Calculated properties

[r2SCAN+rVV10] Ag4 Ba1 Se2 Te1 in P4/mmm, tetragonal: computed band gap = 0.1 eV
[HSEsol] K3AgS2 (potassium silver sulfide) in P42/mcm, tetragonal: computed band gap = 3.0 eV
[HSE06 hybrid DFT] B1 CaSe, under 6 GPa: computed band gap = 2.7 eV [experiment: CaSe (NaCl structure, Fm-3m) at ambient pressure: band gap = 3.85 eV (2 K, indirect, X-Gamma)]
[DFT (PBEsol)] TaNbN2 (tantalum niobium nitride) in Pmm2, orthorhombic, [100], [001] shear strain component = +1.5%: computed band gap = 0.0 eV